Calculated properties

Ba2CaAl2Ge2 (Immm, no. 71) by r²SCAN -> C44 13.6 GPa, C55 16.9 GPa, C66 31.0 GPa
C10H14MnO9 (P-1, no. 2) by r2SCAN+rVV10 -> C45 2.5 GPa, C46 -1.9 GPa, C56 -2.6 GPa
Ba3Ta2O7 (Cmmm, no. 65) by r2SCAN+rVV10 (remark: elastically unstable) -> C44 -2.0 GPa, C55 49.9 GPa, C66 2.2 GPa
Ba3WN3 (P63/m) by r2SCAN+rVV10 -> C11 75.5 GPa, C12 23.3 GPa, C13 38.6 GPa, C33 101 GPa, C44 25.8 GPa
Y3AsSe6 (Cmc21, no. 36) by r2SCAN+rVV10 -> C11 111 GPa, C12 35.1 GPa, C13 24.2 GPa, C22 99.5 GPa, C23 36.1 GPa, C33 83.2 GPa
Y2Mg2Cu (Ibam, no. 72) by r²SCAN -> C44 19.6 GPa, C55 9.8 GPa, C66 16.1 GPa
lithium triniobate (Cmcm, no. 63) by r²SCAN (remark: elastically unstable) -> C44 29.9 GPa, C55 20.6 GPa, C66 -4.3 GPa
BaSrSn (Pnma, no. 62) by r²SCAN -> C11 20.2 GPa, C12 16.9 GPa, C13 10.4 GPa, C22 43.4 GPa, C23 19.3 GPa, C33 45.3 GPa
Fe3IrP2 (Pmc21) by r²SCAN -> C44 79.0 GPa, C55 118 GPa, C66 90.0 GPa
BaSrAg (C2/m) by r²SCAN -> C11 20.9 GPa, C12 12.8 GPa, C13 9.6 GPa, C22 25.8 GPa, C23 10.9 GPa, C33 29.8 GPa
KVP2S7 (C2, no. 5) by r²SCAN -> C11 77.3 GPa, C12 14.2 GPa, C13 8.1 GPa, C22 50.1 GPa, C23 5.5 GPa, C33 23.2 GPa
BaYAgS3 (P21/m, no. 11) by r2SCAN+rVV10 -> C44 31.4 GPa, C55 24.0 GPa, C66 41.9 GPa, C15 -9.5 GPa, C25 1.5 GPa, C35 0.3 GPa
silver metaborate (Cc, no. 9) by r²SCAN -> C46 -6.7 GPa
CuInSiTe4 (I-4, no. 82) by r2SCAN+rVV10 -> C11 53.8 GPa, C12 18.3 GPa, C13 29.9 GPa, C33 46.4 GPa, C44 28.1 GPa, C66 19.2 GPa
Ca2In2Ga (C2/m, no. 12) by r²SCAN -> C11 84.5 GPa, C12 21.6 GPa, C13 22.7 GPa, C22 76.4 GPa, C23 35.1 GPa, C33 71.2 GPa
thallium tetrathiophosphate (Pnma, no. 62) by r2SCAN+rVV10 -> C44 1.2 GPa, C55 9.5 GPa, C66 8.2 GPa